In<sub>4</sub>Te<sub>3</sub> (Pnnm, No. 58) by r2SCAN with spin–orbit coupling (remark: The undoped crystal's own electrons and holes change the coefficient by 10 μV/K or more up to 10¹⁸ per cm³ at 600 K and up to 10¹⁹ at 900 K, and the second set's often at heavier doping and lower temperature too. Those values, of which some even have their sign reversed, hang on the gap, and on giving electrons and holes the same relaxation time. r2SCAN usually makes a gap too narrow. HSE06 gives these bands a gap of 0.44 eV) => undoped Seebeck coefficient (a, 300 K) -363 μV/K, undoped Seebeck coefficient (a, 600 K) -288 μV/K, undoped Seebeck coefficient (a, 900 K) -273 μV/K, undoped Seebeck coefficient (b, 300 K) 242 μV/K, undoped Seebeck coefficient (b, 600 K) 84 μV/K
Ag<sub>3</sub>AsO<sub>4</sub> (C2/c, No. 15) by r2SCAN with spin–orbit coupling (remark: The undoped crystal's own electrons and holes change the coefficient by 10 μV/K or more up to 10¹⁹ per cm³ at 600 K and up to 10²⁰ at 900 K, and the second set's often at heavier doping and lower temperature too. Those values, of which some even have their sign reversed, hang on the gap, and on giving electrons and holes the same relaxation time. r2SCAN usually makes a gap too narrow. HSE06 gives these bands a gap of 1.28 eV) => undoped Seebeck coefficient (300 K) -376 μV/K, undoped Seebeck coefficient (600 K) -239 μV/K, undoped Seebeck coefficient (900 K) -200 μV/K
SrYAuTe3 (P21/m) by HSE06 with spin–orbit coupling => undoped Seebeck coefficient (600 K) -62 μV/K, undoped Seebeck coefficient (900 K) -88 μV/K
ordered Sr<sub>0.2</sub>Ca<sub>0.8</sub>Te (I4/mmm, No. 139) by HSE06 with spin–orbit coupling => undoped Seebeck coefficient (a, 900 K) -288 μV/K
SnCoNb (F-43m, No. 216) by r2SCAN with spin–orbit coupling (remark: The undoped crystal's own electrons and holes change the coefficient by 10 μV/K or more up to 10¹⁹ per cm³ at 900 K, and the second set's often at heavier doping and lower temperature too. Those values hang on the gap, and on giving electrons and holes the same relaxation time. HSE06 gives these bands a gap of 1.41 eV) => undoped Seebeck coefficient (600 K) 111 μV/K, undoped Seebeck coefficient (900 K) 39 μV/K
orthorhombic RuB<sub>2</sub> by r2SCAN with spin–orbit coupling (remark: The undoped crystal's own electrons and holes change the coefficient by 10 μV/K or more up to 10²¹ per cm³ at 300 K, up to 10²¹ at 600 K and up to 10²¹ at 900 K, and the second set's often at heavier doping and lower temperature too. Those values, of which some even have their sign reversed, hang on the overlap, and on giving electrons and holes the same relaxation time. r2SCAN can close a real gap. HSE06 gives these bands no gap) => undoped Seebeck coefficient (300 K) 0 μV/K, undoped Seebeck coefficient (600 K) -1 μV/K, undoped Seebeck coefficient (900 K) -3 μV/K
BiCa<sub>4</sub>NTe (Cmcm, No. 63) by HSE06 with spin–orbit coupling => undoped Seebeck coefficient (600 K) -5 μV/K, undoped Seebeck coefficient (900 K) -12 μV/K
Sr3GeN3 (R-3) by HSE06 with spin–orbit coupling => undoped Seebeck coefficient (a, 600 K) -413 μV/K, undoped Seebeck coefficient (a, 900 K) -297 μV/K, undoped Seebeck coefficient (c, 600 K) 384 μV/K, undoped Seebeck coefficient (c, 900 K) 218 μV/K
Rh<sub>3</sub>YSi<sub>2</sub> (Imma, No. 74) by r2SCAN with spin–orbit coupling (remark: The undoped crystal's own electrons and holes change the coefficient by 10 μV/K or more up to 10²¹ per cm³ at 300 K, up to 10²¹ at 600 K and up to 10²¹ at 900 K, and the second set's often at heavier doping and lower temperature too. Those values hang on the overlap, and on giving electrons and holes the same relaxation time) => undoped Seebeck coefficient (c, 300 K) 2 μV/K, undoped Seebeck coefficient (c, 600 K) -4 μV/K, undoped Seebeck coefficient (c, 900 K) -17 μV/K
Ga<sub>2</sub>Se<sub>5</sub> (I4/m, No. 87) by r2SCAN with spin–orbit coupling => undoped Seebeck coefficient (900 K) -320 μV/K
Pd<sub>3</sub>P<sub>2</sub>S<sub>8</sub> (P-3m1, No. 164) by r2SCAN with spin–orbit coupling => undoped Seebeck coefficient (900 K) -360 μV/K
Cu<sub>2</sub>Ba<sub>3</sub>Rb<sub>2</sub>Sb<sub>2</sub>S<sub>10</sub> (C2/m, No. 12) by r2SCAN with spin–orbit coupling (remark: The undoped crystal's own electrons and holes change the coefficient by 10 μV/K or more up to 10¹⁸ per cm³ at 900 K, and the second set's often at heavier doping and lower temperature too. Those values hang on the gap, and on giving electrons and holes the same relaxation time. r2SCAN usually makes a gap too narrow) => undoped Seebeck coefficient (best conducting, 900 K) -225 μV/K, undoped Seebeck coefficient (second, 900 K) -710 μV/K, undoped Seebeck coefficient (third, 900 K) -246 μV/K
ordered ZrTe<sub>0.5</sub>S<sub>1.5</sub> (C2/m, No. 12) by r2SCAN with spin–orbit coupling (remark: The undoped crystal's own electrons and holes change the coefficient by 10 μV/K or more up to 10¹⁹ per cm³ at 300 K, up to 10²⁰ at 600 K and up to 10²⁰ at 900 K, and the second set's often at heavier doping and lower temperature too. Those values hang on the gap, and on giving electrons and holes the same relaxation time. r2SCAN usually makes a gap too narrow. HSE06 gives these bands a gap of 0.39 eV) => undoped Seebeck coefficient (third, 300 K) -318 μV/K, undoped Seebeck coefficient (third, 600 K) -276 μV/K, undoped Seebeck coefficient (third, 900 K) -253 μV/K
ZnBaSi (P6<sub>3</sub>/mmc, No. 194) by HSE06 with spin–orbit coupling => undoped Seebeck coefficient (a, 300 K) 5 μV/K, undoped Seebeck coefficient (a, 600 K) 7 μV/K, undoped Seebeck coefficient (a, 900 K) 10 μV/K, undoped Seebeck coefficient (c, 300 K) -27 μV/K, undoped Seebeck coefficient (c, 600 K) -51 μV/K, undoped Seebeck coefficient (c, 900 K) -71 μV/K
MgSiAsP (I2<sub>1</sub>2<sub>1</sub>2<sub>1</sub>, No. 24) by HSE06 with spin–orbit coupling => undoped Seebeck coefficient (a, 900 K) -441 μV/K, undoped Seebeck coefficient (b, 900 K) -443 μV/K, undoped Seebeck coefficient (c, 900 K) -428 μV/K
Zr3Ni3Sb4 (I-43d) by r2SCAN with spin–orbit coupling (remark: The undoped crystal's own electrons and holes change the coefficient by 10 μV/K or more up to 10¹⁹ per cm³ at 600 K and up to 10²⁰ at 900 K, and the second set's often at heavier doping and lower temperature too. Those values, of which some even have their sign reversed, hang on the gap, and on giving electrons and holes the same relaxation time. HSE06 gives these bands a gap of 0.55 eV) => undoped Seebeck coefficient (300 K) -381 μV/K, undoped Seebeck coefficient (600 K) -226 μV/K, undoped Seebeck coefficient (900 K) -164 μV/K